DFT results

C2H8N10 [P21/c, monoclinic] by r²SCAN+rVV10 => E above hull 122 meV/atom, energy of cohesion 4.20 eV per atom, crystal density 1.60 g cm⁻³
RbNa2TmF6 [R3], F vacancy, site 9b at 0.01 0.34 0.13, in the growth that favours it most by r²SCAN with HSE06 band edges => formation energy at the VBM for charge state +1 -6.13 eV, formation energy at the VBM for charge state 0 0.93 eV, formation energy at the VBM for charge state -1 8.96 eV
InSr2Zn [P4/mmm, tetragonal] by r²SCAN => V_zz at the Sr nucleus -0.50 ×10²¹ V/m², η of the EFG at Sr 0.00, magnitude of the Sr quadrupole coupling constant 3.66 MHz, highest ν_NQR(Sr) 0.611 MHz, V_zz at the Zn nucleus 1.65 ×10²¹ V/m², η of the EFG at Zn 0.00
InRuTi2 [P4/mmm, tetragonal] by r²SCAN => mean atoms-in-molecules (AIM) basin volume for Ti 11.2 Å³, mean atoms-in-molecules (AIM) basin volume for Ru 21.0 Å³, mean atoms-in-molecules (AIM) basin volume for In 24.3 Å³
Bi2O9Si3 [P63/m, hexagonal], point defect O_i by DD-RSH-CAM (remark: further charges may be stable) => acceptor level (0/-) above E_v 2.50 eV, acceptor level (0/-) below E_c 4.13 eV, double acceptor level (-/2-) above E_v 3.75 eV, double acceptor level (-/2-) below E_c 2.89 eV
trivanadium tetrasulfide [P63/m, hexagonal] by r²SCAN+SOC => DOS within ~0.4 eV of E_F 0.506 states/eV per atom
SmCu2O4 [C2/c] by r²SCAN => formation energy -1.88 eV per atom
Ti3O5(OH)2 [C2/m], electrons by r²SCAN + spin-orbit coupling => Seebeck coefficient at room temperature and a carrier concentration of 1e+18 cm⁻³ -693 uV/K, Seebeck coefficient at room temperature and a carrier concentration of 1e+19 cm⁻³ -494 uV/K, Seebeck coefficient at room temperature and a carrier concentration of 1e+20 cm⁻³ -295 uV/K, Seebeck coefficient at room temperature and a carrier concentration of 1e+21 cm⁻³ -95 uV/K
Hf4N5Sc [I4/m, tetragonal] by r²SCAN => reflectivity at 450 nm 80 %, reflectivity at 550 nm 93 %, reflectivity at 633 nm 95 %, reflectivity at 650 nm 95 %
SrCa2Zn2 [Cmmm] by PBEsol+SOC => DOS within ~0.2 eV of E_F 0.910 states/eV per atom
interface between Ca0.8Hf0.2O1.2 and SiGe3 by r²SCAN with hybrid band edges (remark: a learned potential made the glass; this method failed its lab check) => conduction band discontinuity (Ca0.8Hf0.2O1.2 relative to SiGe3) 2.04 eV, valence band discontinuity (barrier for holes) 2.367 eV
C9H6O7Sr [P-1], electrons by r²SCAN + spin-orbit coupling (remark: The electrons are so heavy that they may hop rather than move in bands, which the calculation assumes) => Seebeck coefficient at room temperature and a carrier concentration of 1e+18 cm⁻³ -688 uV/K, Seebeck coefficient at room temperature and a carrier concentration of 1e+19 cm⁻³ -490 uV/K, Seebeck coefficient at room temperature and a carrier concentration of 1e+20 cm⁻³ -291 uV/K, Seebeck coefficient at room temperature and a carrier concentration of 1e+21 cm⁻³ -84 uV/K
GeLiO5Ta [P21/c, monoclinic] by r²SCAN => highest phonon frequency ω_max 972 cm-1, highest LO phonon frequency at Γ 971 cm-1, first moment of the normalized phonon density of states 396 cm-1, equivalent Debye temperature for the first phonon frequency moment 760 K, largest gap in the vibrational density of states (VDOS) 62 cm-1, zero-point vibrational energy 73.7 meV/atom
MoSi2-type PdZr2 [I4/mmm, tetragonal], +1.5% [110]/[001] shear strain by OFR2 => calculated bandgap energy 0.00 eV
BiNi2Te3 [P-3m1, trigonal] by r²SCAN+rVV10 => formation energy -0.21 eV per atom
Ba6RhPt [R-3] by r²SCAN => logarithmic derivative of the magnetic moment with respect to volume -2.22, hydrostatic bulk modulus 13.7 GPa
K7P4Pa [Pmn21, orthorhombic] by r²SCAN+rVV10 => E above hull 0.0 meV/atom, energy of cohesion 2.91 eV per atom, crystal density 2.75 g cm⁻³, SOC-corrected formation energy -0.626 eV per atom
CsSF5 [P21/m] by r²SCAN shifted to the HSE06 gap => refractive index at 589 nm in a direction 27° from the a axis 1.43, n_b(589 nm) 1.54, refractive index (589 nm, 10° from c) 1.54
AgBa3Ga4 [Pmmn, orthorhombic] by r²SCAN => d_NN(Ga–Ga) 2.65 Å, minimum Ag–Ga interatomic distance 2.71 Å, minimum Ba–Ag interatomic distance 3.22 Å
Eu2W3O12 [C2/c] by revPBE+D3 (remark: D3 may have made this false) => local spin moment on Eu 6.00 μB
EuPPd [P63/mmc, hexagonal], point defect V_Pd[0], palladium chemical potential at its upper limit by r²SCAN => formation energy without structural relaxation 1.45 eV, change in total magnetic moment 0.2 μB
Ba2Ca2P2S [I4/mmm, tetragonal], electron transport by r²SCAN + spin-orbit coupling (remark: The undoped crystal's own electrons and holes change the coefficient by 10 μV/K or more up to 10¹⁸ per cm³ at 900 K, and the second set's often at heavier doping and lower temperature too. Those values hang on the gap, and on giving electrons and holes the same relaxation time. r2SCAN usually makes a gap too narrow. HSE06 gives these bands a gap of 1.13 eV) => max. power factor/τ (T = 300 K) 3.3 ×10¹⁰ W/(m K² s), max. power factor/τ (T = 600 K) 9.0 ×10¹⁰ W/(m K² s), max. power factor/τ (T = 900 K) 15 ×10¹⁰ W/(m K² s)
a-Ga40O60 (at.%), point defect B_Ga, averaged over sites by r²SCAN (remark: the same calculation in HSE06 failed its lab check; a learned potential made the glass) => donor level (+/0) above E_v 0.15 eV
B4PAsSb2 [R3m] by HISS => calculated min. direct gap 2.370 eV, m_h* (harmonic average over directions) 0.228 m_0